Calculated properties

With PET-OMat-S (machine-learned potential), we obtain for NiPdPt2Si4 [Pm] a unit cell volume (Z = 1) of 115.8 Å³.
With HSEsol, we obtain for diamond-cubic Ge [Fd-3m] a unit cell volume (8 atoms) of 178.7 Å³.
Calculations on AuAg7Si2O8 [P1] with DFT (r2SCAN) yield a unit cell volume of 263.5 Å³, a number of formula units Z of 1 and a volume per atom of 14.64 Å³.
With DFT (r2SCAN), we obtain for NbSbO5 [P4/n] a unit cell volume (Z = 2) of 189.0 Å³ and a volume per atom of 13.50 Å³.
Calculations on HgS2 [Pa-3] with WC yield a unit cell volume of 261.9 Å³ and a number of formula units Z of 4.
Calculations on AlInPAs [P3m1] with PET-MAD-S 1.6 (machine-learned potential) yield a unit cell volume of 97.18 Å³ and a number of formula units Z of 1.
Calculations on Zn3CdMgSe5 [Imm2] with optPBE-vdW yield a unit cell volume of 513.9 Å³, a number of formula units Z of 2 and a volume per atom of 25.70 Å³.
With rev-vdW-DF2, we obtain for GeN2S2O8F6 [P2_1/c] a unit cell volume (Z = 2) of 530.1 Å³ and a volume per atom of 13.95 Å³.
Calculations on InCo2Mg6 [Immm] with DFT (r2SCAN) yield a unit cell volume of 689.8 Å³ and a number of atoms in the cell of 36.
With DFT (PBEsol), we obtain for GaInN2 [P3m1] a unit cell volume of 107.4 Å³ and a number of formula units Z of 2.
With DFT (LDA), we obtain for Ni3FeCo2 [P4/mmm] a unit cell volume of 60.85 Å³ and a number of atoms in the cell of 6.
Calculations on Zn4PbSeTe4 [R3m] with DFT (PBEsol) yield a unit cell volume (hexagonal axes, Z = 3) of 885.9 Å³.
With DFT (PBEsol), we obtain for fluorite-type magnesium fluoride a unit cell volume of 119.4 Å³ and a number of formula units Z of 4.
With DFT (PBE), we obtain for ordered In0.2Ga0.8Bi [R3m] a unit cell volume (hexagonal axes) of 1046 Å³, a number of atoms in the cell of 30 and a volume per atom of 34.88 Å³.
With DFT (r2SCAN), we obtain for Ta8CoSi3 [Cmme] a unit cell volume (Z = 4) of 761.8 Å³.
Calculations on PaRb2I4Cl2 [C2/m] with r²SCAN+rVV10 yield a unit cell volume of 712.3 Å³ and a number of formula units Z of 2.
Calculations on AlInBa2O5 [Imma] with MACE-MPA-0 (machine-learned potential) yield a unit cell volume (Z = 4) of 571.8 Å³.
Calculations on CrNaGeSe3 [P2_1/m] with r²SCAN+rVV10 yield a unit cell volume (12 atoms) of 271.6 Å³ and a volume per atom of 22.63 Å³.
With hybrid DFT (HSE06), we obtain for Bi2FeLa6 [P-62m] (remark: doubtful) a unit cell volume (Z = 1) of 307.1 Å³.
Calculations on NaMgSbCl6 [P312] with MACE-MPA-0+D3(BJ) (machine-learned potential) yield a unit cell volume of 231.5 Å³ and a number of formula units Z of 1.
With PET-OMat-S (machine-learned potential), we obtain for Pt2Rh2Ti3 [C2/m] a unit cell volume (Z = 2) of 214.5 Å³.
Calculations on ZnGeN2 (zinc germanium nitride) [P6_3/mmc] with DFT (PBEsol) yield a unit cell volume (8 atoms) of 104.1 Å³ and a volume per atom of 13.01 Å³.
With r²SCAN+SOC, we obtain for VGe [P213] a unit cell volume (8 atoms) of 113.5 Å³.
Calculations on ordered Al2STe1.5Se0.5 [P1] with SCAN+rVV10 yield a unit cell volume of 275.8 Å³ and a number of atoms in the cell of 10.